Simulation summary

trigonal Zr10GaSb6 in P-31m by r2SCAN => DOS at the Fermi level (SOC included) 0.50 per eV per atom
hexagonal Ti3Rh2IrGa3 in P-62m by r2SCAN => DOS at the Fermi level (SOC included) 0.25 per eV per atom
orthorhombic CoIr3 in Pmmn by r2SCAN => DOS at the Fermi level (SOC included) 0.85 per eV per atom, cohesive energy E_c including the spin-orbit interaction 5.92 eV per atom
hexagonal Sc5Sn3Se in P63/mcm by r2SCAN => DOS at the Fermi level (SOC included) 0.63 per eV per atom
hexagonal TiTaAlN in P-6m2 by r2SCAN => DOS at the Fermi level (SOC included) 0.38 per eV per atom, cohesive energy E_c including the spin-orbit interaction 6.17 eV per atom
WFe4Al5 in P4/mmm by r2SCAN => DOS at the Fermi level (SOC included) 0.36 per eV per atom, cohesive energy E_c including the spin-orbit interaction 4.57 eV per atom
La2Al3Sn3 in Pmmm by r2SCAN => DOS at the Fermi level (SOC included) 0.56 per eV per atom
orthorhombic Sr2Au3In in Fmmm by r2SCAN => DOS at the Fermi level (SOC included) 0.56 per eV per atom
tetragonal Ce4FeBi2 in I4/mmm by r²SCAN+rVV10 => DOS at the Fermi level (SOC included) 0.86 per eV per atom
Ta2Rh5Ge in Pbam by r2SCAN => DOS at the Fermi level (SOC included) 0.65 per eV per atom
trigonal CaAu6Bi2 in P3m1 by r2SCAN => DOS at the Fermi level (SOC included) 0.32 per eV per atom
Sr2YPt4Sn3 in P-4m2 by r2SCAN => DOS at the Fermi level (SOC included) 0.44 per eV per atom
SrLa3Au2 in Pmc21 by r2SCAN => DOS at the Fermi level (SOC included) 0.99 per eV per atom
ScZn2Sn2 in Cmcm by r2SCAN => DOS at the Fermi level (SOC included) 0.26 per eV per atom
orthorhombic AuGe3Te4 in Imm2 by r²SCAN+rVV10 => DOS at the Fermi level (SOC included) 0.30 per eV per atom
orthorhombic Ca3Au9Sb2 in Immm by r2SCAN => DOS at the Fermi level (SOC included) 0.32 per eV per atom
tetragonal FeNiSn4 in P4/mcc by r2SCAN => DOS at the Fermi level (SOC included) 0.31 per eV per atom
tetragonal Sc5MgAu4 in P4/mmm by r2SCAN => DOS at the Fermi level (SOC included) 0.69 per eV per atom
hexagonal HfMn3B2 in P6/mmm by r2SCAN => DOS at the Fermi level (SOC included) 0.44 per eV per atom, cohesive energy E_c including the spin-orbit interaction 5.06 eV per atom
orthorhombic Mg2FeIrP2 in Ibam by r2SCAN => DOS at the Fermi level (SOC included) 0.35 per eV per atom, cohesive energy E_c including the spin-orbit interaction 4.03 eV per atom
hexagonal NdZnTl in P63/mmc by r2SCAN => DOS at the Fermi level (SOC included) 0.40 per eV per atom
hexagonal Zr3NiAu2Al3 in P-62m by r2SCAN => DOS at the Fermi level (SOC included) 0.38 per eV per atom
orthorhombic In2Bi in Immm by r²SCAN+rVV10 => DOS at the Fermi level (SOC included) 0.51 per eV per atom
tetragonal NiRh2Pt in P4/mmm by r2SCAN => DOS at the Fermi level (SOC included) 1.01 per eV per atom, cohesive energy E_c including the spin-orbit interaction 5.09 eV per atom
tetragonal La2Ni3PtSn4 in P-4m2 by r2SCAN => DOS at the Fermi level (SOC included) 0.61 per eV per atom
Hf4MnPd3 in P4/mmm by r2SCAN => DOS at the Fermi level (SOC included) 0.73 per eV per atom
tetragonal Au5Zn4Sn in P4/mmm by r2SCAN => DOS at the Fermi level (SOC included) 0.27 per eV per atom
tetragonal Pt5InP in P4/mmm by r2SCAN => DOS at the Fermi level (SOC included) 0.18 per eV per atom
NbPd6Pt2 in C2/m by r2SCAN => DOS at the Fermi level (SOC included) 0.73 per eV per atom
tetragonal Pu2RuPb in P4/mmm by r2SCAN => DOS at the Fermi level (SOC included) 1.08 per eV per atom
monoclinic Ta2Te2Se in C2/m by r²SCAN+rVV10 => DOS at the Fermi level (SOC included) 0.30 per eV per atom
orthorhombic FeTa2S5 in Cmcm by r²SCAN+rVV10 => DOS at the Fermi level (SOC included) 0.11 per eV per atom, cohesive energy E_c including the spin-orbit interaction 5.50 eV per atom